First-principles data

Calculations on a random alloy of Pb0.633Ag0.367Se in Fm-3m with r2SCAN+rVV10 yield a mean nearest-neighbor Pb–Se bond distance of 2.99 Å and a mean nearest-neighbor Ag–Se bond distance of 2.86 Å.
Calculations on InTa(PO4)2(SO4) in Cc with HSE yield a calculated bandgap of 5.08 eV.
Calculations on SnFeAg2S4 in I-42m with r²SCAN yield an abs(m_spin) on Fe (SOC) of 3.27 μB.
Calculations on Y2PdPtIn4 in Amm2 with r²SCAN yield a formation energy from the elements of -0.82 eV/atom.
Calculations on Sr2ZnSnO5 in Cmc21 with r²SCAN yield a longitudinal e_max of 1.68 C/m², a maximum longitudinal piezoelectric strain coefficient of 30.7 pC/N, a highest piezoelectric d constant for shear deformation of 29.9 pC/N, a magnitude of dh of 24.4 pC/N, a maximum longitudinal g coefficient of 183 mV m/N and a maximum k_t² of 25.5 %.
With r²SCAN, we obtain for La2N2Se in C2/c a hole effective mass along [010] of 0.31 m0, a hole mass 14° off [10−1] of 1.3 m0 and a hole mass 26° off [101] of 7.2 m0.
With PBEsol+SOC, we obtain for CrFrTe2 in R-3m a highest spin magnetic moment among all atomic sites of 3.161 μB and a largest orbital moment magnitude on any atom of 0.032 μB.
Calculations on CaCu5-type Pt5Sr with r²SCAN yield an average QTAIM atomic volume of Sr of 16.9 Å3 and an average QTAIM atomic volume of Pt of 19.0 Å3.
With rVV10, we obtain for Hf5S4Se4Te2 in Cm a density of states N(E) averaged over approximately EF ± 0.4 eV of 0.147 states/eV per atom.
With r²SCAN, we obtain for Pt4Rh4Cr in I4/mmm an electric field gradient Vzz at Cr of -0.47 ×10²¹ V/m², an EFG asymmetry (Cr) of 0.00, an unsigned quadrupole coupling constant (QCC) of Cr of 1.71 MHz, a maximum chromium nuclear quadrupole resonance (NQR) frequency of 0.855 MHz and an EFG asymmetry (Rh) of 0.95.
Calculations on Zr8GeSi7 in P-1 with r²SCAN yield an average energy of a set of vacancies of 2.24 eV.
Calculations on a native calcium interstitial in CaF2 in Fm-3m (defect formation energy minimized over growth conditions) with r2SCAN with HSE06 band edges yield a formation energy at the VBM for charge state +2 of -11.23 eV, a formation energy at the VBM for charge state +1 of -3.15 eV and a formation energy at the VBM for charge state 0 of 5.76 eV.
Calculations on La4PSe3 in I4/mmm with r2SCAN+rVV10 (remark: metallic, and in good metals electrons carry most of the heat) yield a Pugh's ratio B/G of 1.87, a compressional wave velocity of 4.64 km/s, a vt of 2.59 km/s, a mean acoustic wave velocity of 2.88 km/s, a Debye temp. of 283 K and a κL,min of 0.59 W/mK.
With r²SCAN, we obtain for the (0001) surface of Cr2S3 in R-3c a surface ionization potential (IP) of 6.64 eV.
With r2SCAN with HSE06 band edges, we obtain for the GaAs(110)–Er3Si5 interface (remark: this method failed a lab check: a barrier's change between two contacts on one III–V crystal; this method failed a lab check: a barrier's change between two nitrides or other such compounds on Si or Ge; 4f levels left out) an electron injection barrier of 0.227 eV and a hole injection barrier of 0.998 eV.
Calculations on CoBaO2 in Cmme (-1.5% isotropic strain within the (010) plane) with PBEsol+DMFT yield a maximum long-time d-shell magnetic moment in the paramagnetic phase of 2.858 μB and a maximum instantaneous local moment of a d shell of 2.887 μB.
With r²SCAN, we obtain for Rh2MnMgC in P4/mmm an electric field gradient Vzz at Mg of -0.59 ×10²¹ V/m², an EFG asymmetry (Mg) of 0.00, an unsigned quadrupole coupling constant (QCC) of Mg of 2.86 MHz, a maximum magnesium nuclear quadrupole resonance (NQR) frequency of 0.859 MHz, an electric field gradient Vzz at Mn of -12.2 ×10²¹ V/m² and an EFG asymmetry (Mn) of 0.00.
With r²SCAN, we obtain for Pd2Mg2La in I4/mmm a PDOS(EF) of lanthanum 5d orbitals per eV per atom of La of 0.82, a PDOS(EF) of lanthanum 4f orbitals per eV per atom of La of 0.087 and a PDOS(EF) of palladium 4d orbitals per eV per atom of Pd of 0.12.
With r2SCAN+rVV10, we obtain for Bi2Cu2Sr in P2_1/m an electric field gradient Vzz at Sr of 1.14 ×10²¹ V/m², an EFG asymmetry (Sr) of 0.24, an unsigned quadrupole coupling constant (QCC) of Sr of 8.41 MHz and a maximum strontium nuclear quadrupole resonance (NQR) frequency of 1.40 MHz.
Calculations on 2H-GeSi with r²SCAN yield a centre wavenumber of the strongest Raman band of 412 cm^-1, a percentage of the total Raman spectral area in the strongest line of 42, a differential Raman cross section per unit volume of the strongest line of 2100 ×10⁻⁹ per cm per sr, a combined scattering efficiency of all Raman-active modes of 5100 ×10⁻⁹ per cm per sr and an average ion-clamped dielectric constant of 12.61.
With r²SCAN, we obtain for CeAgF5 in C2/c a r2SCAN band gap without spin-orbit coupling of 0.91 eV.
With r²SCAN, we obtain for AlFe5 in Cmmm a d ln μ/d ln V of the magnetic moment μ of 0.79 and a bulk modulus (K) of 145 GPa.
Calculations on In3HfTi12 in Imm2 with r²SCAN yield a formation energy from the elements of -0.12 eV/atom.
With r2SCAN with HSE06 band edges, we obtain for a cadmium-site vacancy in ZnCd4S5 in R3m (3a site at x = 0, y = 0, z = 0.2, growth conditions giving the lowest defect formation energy) (remark: further charges may be stable) a formation energy at the VBM for charge state +4 of 1.10 eV, a formation energy at the VBM for charge state +3 of 1.35 eV, a formation energy at the VBM for charge state +2 of 1.29 eV, a formation energy at the VBM for charge state +1 of 2.09 eV, a formation energy at the VBM for charge state 0 of 2.52 eV and a formation energy at the VBM for charge state -1 of 3.11 eV.